γ-MoC (space group P-6m2) by DFT-PBEsol -> electronic density of states near the Fermi level (within about 0.4 eV) 0.231 states/eV per atom
Sc3Zn9Al2 (space group C2/m), Lu substituting for Sc (12-fold site), 1 in 6 by SOGGA -> electronic density of states near the Fermi level (within about 0.4 eV) 0.451 states/eV per atom
CoAg$_{2}$Ni$_{6}$Cu$_{6}$ (space group Fmm2), at 2 GPa by DFT-PBEsol -> electronic density of states near the Fermi level (within about 0.4 eV) 0.988 states/eV per atom, electron spin polarization in an energy window around E$_{F}$ -51.34 %, maximum local spin moment 1.658 μ_B
Fe$_{3}$Co$_{6}$Ni$_{2}$Pd$_{4}$ (space group P1) by DFT-HSE06 (remark: doubtful: the cells may be in different spin or electronic states, so their differences needn't come from the stated change) -> electronic density of states near the Fermi level (within about 0.4 eV) 0.297 states/eV per atom, electron spin polarization in an energy window around E$_{F}$ -28.53 %